r2SCAN predicts that tetragonal lanthanum niobium platinum silicide La2NbPt3Si4 (P-4m2) has a 5d-projected electron count per Pt site in the occupied bands of 8.9, a Pt 5d-band center vs. EF (occupied states) of -4.26 eV, a 3p-projected electron count per Si site in the occupied bands of 2.8 and a Si 3p-band center vs. EF (occupied states) of -3.57 eV. r2SCAN predicts that tetragonal lanthanum manganese germanide LaMn2Ge2 (I4/mmm) has a density of 6.63 g/cm^3, an energy above the convex hull of competing phases of -131 meV per atom and a DOS at the Fermi level of 0.42 per eV per atom. r2SCAN with spin–orbit coupling predicts that tetragonal barium sulfide Ba2S3 (I41md) has a Seebeck coefficient along a at zero doping and T = 900 K of -478 μV K⁻¹. r2SCAN predicts that hexagonal Cr4InGeN2 (P-6m2) has a real part of the dielectric function at 633 nm of 4.8 and a dielectric loss factor ε″ at 633 nm wavelength of 21.